DFT results

When RuWN (ruthenium tungsten nitride) [No. 129] is calculated with r2SCAN, the ρ0λ along c is 18.00 10⁻¹⁶ Ω m².
When intermetallic Au2PdSn [No. 187] is calculated with PBEsol, the ρ0λ along c is 10.39 10⁻¹⁶ Ω m².
When intermetallic TiAl2Ru3 [No. 123] is calculated with r2SCAN, the ρ0λ along c is 8.453 10⁻¹⁶ Ω m².
We ran PBEsol on CsCl-type PdCu (+1.2% biaxial strain in the (001) plane) and found that its ρ0λ along c is 8.786 10⁻¹⁶ Ω m², its energy relative to the unstrained structure is 1.201 meV atom⁻¹ and its average of the two in-plane principal stresses (tension taken as positive) is 1.189 GPa.